Computed values

Cu1 La2 Sc1 Te5 (Cmc21) / r2SCAN+rVV10 / principal EFG component Vzz at the Cu site: 2.71 ×10²¹ V/m² / asymmetry parameter of the electric field gradient at Cu: 0.05 / Cu quadrupolar coupling magnitude: 14.4 MHz / frequency of the uppermost Cu NQR line: 7.20 MHz / principal EFG component Vzz at the Sc site: -1.52 ×10²¹ V/m² / asymmetry parameter of the electric field gradient at Sc: 0.32